{"compound": "Mg3Ag2Au", "space_group": "P-3m1", "method": "r²SCAN", "ħω_p (intraband, unscreened) [eV]": 7.94, "minimum unscreened plasma energy over polarizations [eV]": 7.74, "lowest plasmon excitation energy [eV]": 7.92, "−ε′/ε″ (633 nm)": 0.78, "total solar absorptance of an opaque surface [%]": 17, "visible light transmission (VLT) through a 10 nm film [%]": 20}